{"formula": "TiAgAl2", "sg": "P4/mmm, #123", "xc": "DFT-r2SCAN", "first-neighbor distance r(Ti–Al) [Å]": 2.80, "first-neighbor distance r(Ag–Al) [Å]": 2.82}
{"formula": "CaCd4O5", "sg": "I4/m, #87", "xc": "DFT-r2SCAN", "n-type DOS effective mass [m_e]": 0.21, "effective density of states at the conduction band edge at 300 K [cm^-3]": 2.5e+18, "valence-band hole effective mass [m_e]": 1.4, "hole DOS effective mass [m_e]": 8.7, "Nv at 300 K [cm^-3]": 6.4e+20, "energy spacing of the two uppermost valence bands [eV]": 0.00}
{"formula": "4H-SiC", "sg": "P63mc", "case": "+3% shear strain between [0001] and [1-100]", "xc": "rSCAN", "calculated bandgap energy [eV]": 2.46, "measured": "unstrained SiC (4H, P63mc): band gap = 3.27 eV (indirect)"}
{"formula": "KLaTe2", "sg": "R-3m, #166", "case": "antimony substitutional on tellurium", "xc": "r2SCAN+rVV10 with HSE06 band edges", "(0/−) CTL above the VBM [eV]": 1.01, "(0/−) CTL below the CBM [eV]": 1.19}
{"formula": "CaPd4B", "sg": "Pnma, #62", "xc": "DFT-r2SCAN", "partial DOS of Ca 3d states at EF per eV and Ca atom": 0.17, "partial DOS of Pd 4d states at EF per eV and Pd atom": 0.17, "partial DOS of B 2p states at EF per eV and B atom": 0.28}
{"formula": "RbTl2PuI6", "sg": "R3", "xc": "r2SCAN+rVV10 shifted to the HSE06 gap", "refractive index extrapolated to infinite wavelength": 1.94, "ε_inf": 3.78, "n at 589 nm": 2.01, "long-wavelength Δn": 0.021, "double refraction for 589 nm light": 0.024, "direct absorption onset at α = 1 μm⁻¹ [eV]": 3.27}
{"formula": "LaHBr2", "sg": "R3m", "xc": "vdW-DF-cx", "magnetic moment [μB/atom]": 0.00}
{"formula": "Hf3Ti2Ir3", "sg": "P63/mcm, #193", "case": "193Ir nuclear gamma resonance (NGR) spectrum", "xc": "DFT-r2SCAN", "isomer shift (IS) at the Ir site relative to Ir metal [mm/s]": 2.08}
{"formula": "YCuF6", "sg": "R-3, #148", "xc": "DFT-r2SCAN", "Y root mean square displacement (1D RMSD) at 298 K [Å]": 0.094, "Cu root mean square displacement (1D RMSD) at 298 K [Å]": 0.084, "F root mean square displacement (1D RMSD) at 298 K [Å]": 0.128}
{"formula": "θ-alumina", "case": "carbon–vacancy pair moving on the oxygen sublattice, q=-2", "xc": "RPA+ on HSE06's orbitals", "remark": "At the highest saddle the closed shell isn't the lowest electronic state; The program warned of gap_may_close; this method missed its lab check", "[0 1 0] migration barrier [eV]": 4.05}
{"formula": "film of cubic C (110) on La2Hf2O7 (110)", "xc": "r2SCAN+rVV10 with HSE06 band edges", "valence band offset (C relative to La2Hf2O7) [eV]": 1.35, "conduction band offset (C relative to La2Hf2O7) [eV]": 0.754}
{"formula": "TiAl3 (112)/Nb2C (100) interface", "xc": "r2SCAN+rVV10", "separation work [J m-2]": 3.77, "smallest cross-interface atomic separation [Å]": 2.07, "CPD [eV]": 0.927}